## Cs₂SiSeS₂ (C2/m, no. 12)
r2SCAN+rVV10 results
mean Bader basin volume (Cs): 39.1 Å³
mean Bader basin volume (Si): 6.8 Å³
mean Bader basin volume (Se): 43.7 Å³
mean Bader basin volume (S): 36.3 Å³